Computed values

CoRuTi2Si2 (space group No. 31), (100) slab, 3.8 Å thick layer by HSE (remark: doubtful: it includes the strain energy of another functional's geometry) => γ_surf 2.47 J m-2
MnZr5Sb3 (space group No. 189), (0001) slab, outermost layer 2 Zr, subsurface Mn and, on the other side, outermost layer Zr3Sb3, subsurface 2 Zr by r²SCAN => average surface energy of the two slab faces 1.30 J m-2, directionally averaged mean tensile surface stress f 1.8 N/m
In2AuEu (space group No. 63) by r²SCAN => 450 nm reflectance 58 %, 550 nm reflectance 58 %, 633 nm reflectance 56 %, 650 nm reflectance 55 %
Sn12TeS23 (space group R3) by HSE06+D3 => theoretical fundamental gap including spin–orbit effects 1.85 eV, volumetric mass density 4.74 g/cm^3, formation energy with respect to competing phases 11 meV/atom
HfMn4Al8 (space group I4/mmm) by r²SCAN => resistivity × MFP, worst axis 22.4 ×10⁻¹⁶ Ω m², current spin polarization 39 %
KLu(C2O4)2·4H2O (space group No. 88) by r2SCAN+rVV10 => electron density-of-states effective mass 5.2 m0, effective DOS Nc (T = 300 K) 3e+20 per cm³, ΔE to next CB 0.02 eV, hole effective mass mh* 4.8 m0, DOS effective mass m*_DOS (holes) 15 m0, valence-band effective DOS at 300 K 1.4e+21 per cm³
Nb4CaO11 (space group No. 182) by r²SCAN (remark: elastically unstable) => volumetric mass density 4.72 g/cm^3
MnBaP2Se8 (space group No. 147) by EV93 (remark: doubtful: the gap is so narrow that the bands may be inverted) => conduction-band effective mass 1.37 m0
non-crystalline Al–Si–La–O–N (26.1 at.% Al, 9 at.% Si, 7.7 at.% La, 34.3 at.% O and 22.9 at.% N) by r2SCAN+rVV10 (remark: a learned potential made the glass) => average Born effective charge of Al 2.66 e, average Born effective charge of La 3.99 e, average Born effective charge of N -2.43 e, average Born effective charge of O -2.11 e, average Born effective charge of Si 3.07 e
TaMnSr2O6 (space group No. 12) by r2SCAN+U (remark: has imaginary modes) => largest imaginary phonon frequency -55 1/cm, max. phonon frequency 837 1/cm
SrCa2H6 (space group Immm) by r²SCAN => enthalpy of formation -0.63 eV per atom
VP2O6 (space group No. 15) by r2SCAN+U => EFG tensor eigenvalue Vzz for V 1.03 ×10²¹ V/m², EFG asymmetry parameter η at the V site 0.29, abs(CQ) for V 1.30 MHz, highest pure quadrupole resonance frequency of vanadium 0.276 MHz, EFG tensor eigenvalue Vzz for P -7.54 ×10²¹ V/m², EFG asymmetry parameter η at the P site 0.28